| Crystal | Symmetry | Case | Functional | Remark | Result |
|---|---|---|---|---|---|
| CdGeN2 | I-42d | In on Cd's site | r2SCAN with HSE06 band edges | - | transition level ε(0/+1) measured from the VBM 2.01 eV; transition level ε(0/+1) measured down from the CBM 0.02 eV |
| AgBSe2 (001) surface | P-1 | top layer Se, then Se and B, from the bulk band edges | r2SCAN+rVV10 | - | E_vac − E_CBM 4.33 eV |
| ordered Hf0.875Zr0.125O2 (001) surface | I-4m2 | top layer 4 O, then 4 Hf, from the bulk band edges | r2SCAN | - | E_vac − E_CBM 3.24 eV |
| Sr2SnSe3 | C2/c | - | r2SCAN+rVV10 | - | hole eff. mass (b direction) 0.20 m₀; hole band mass in a direction inclined at 3° to [100] 4.2 m₀; mh at 3° to the (001) plane normal 11 m₀ |
| Fe3Co2Ge3 | Cmcm | - | r2SCAN | - | density 8.42 g/cm³; ΔE vs. competing phases 167 meV atom⁻¹; cohesive energy per atom 4.35 eV per atom; Fermi-level density of states 0.47 per eV per atom |
| orthorhombic SiS2(110)/hexagonal MoTe2(0001), coincidence cell 2 | - | - | r2SCAN+rVV10 | - | work of separation W_sep 0.188 J/m2; minimum interfacial distance 3.55 Å; interfacial dipole -0.100 eV |
| Ta2Te3 | C2/m | - | r2SCAN+rVV10 | - | slope of ω(P) for the highest-energy phonon 1.9 cm-1/GPa; Gruneisen parameter of the highest phonon mode 0.30; minimum mode Grüneisen parameter γ_min (ω ≥ 50 cm-1) 0.2; elastic bulk modulus 35 GPa |
| La2NiPd3Al2 | P3m1 | - | r2SCAN | - | color coordinate L* 76; redness (a*) -2; CIELAB yellow-blue coordinate b* 8; C*ab 8 |
| Ca3VI8 | R-3m | - | r2SCAN+U+rVV10 | - | mh (∥ ab) 8.5 m₀; hole effective mass along c 16 m₀ |
| FrLiAl4Sb2Te4 | I-4m2 | - | r2SCAN+D4 | - | ΔHf -0.65 eV per atom |
| SrAu4Ga2Sn | R-3m | - | r2SCAN | - | real permittivity ε′ at 633 nm -16; imaginary permittivity ε″ at 633 nm 27 |
| Ta3NbO6 | P-1 | +2.4% uniaxial strain along [100] | r2SCAN | - | direction-averaged hole mass mh (harmonic mean) 1.522 m₀; strain energy 5.641 meV atom⁻¹; uniaxial normal stress (compression negative) 5.628 GPa |
| Sr3NiSn3 | C2/m | - | r2SCAN | - | Vzz at the Ni nucleus 1.57 ×10²¹ V/m²; Ni quadrupolar asymmetry parameter ηQ 0.18; Ni quadrupolar coupling constant CQ (absolute value) 6.15 MHz; maximum nickel nuclear quadrupole resonance (NQR) frequency 3.09 MHz |
| SrLaFeSnO6 | Pc | - | HSE06 | not the ground state | lattice constant a 5.623 Å; unit-cell parameter b 5.675 Å; cell length c 9.743 Å; density 6.492 g/cm³; average nearest-neighbour interatomic distance 2.112 Å; β angle of the conventional unit cell 125.1 ° |
| ZnIr2S4 | Fd-3m | - | r2SCAN with spin–orbit coupling | The undoped crystal's own electrons and holes change the coefficient by 10 μV/K or more up to 10¹⁸ per cm³ at 900 K, and the second set's often at heavier doping and lower temperature too. Those values hang on the gap, and on giving electrons and holes the same relaxation time. r2SCAN usually makes a gap too narrow. HSE06 gives these bands a gap of 2.13 eV | undoped Seebeck coefficient α at 900 K (scattering rate ∝ DOS) -616 μV K⁻¹ |
| ZnYGaSn | Pmmm | - | PBEsol | - | min. optical phonon freq. at Γ (imag. as negative) 80.21 1/cm |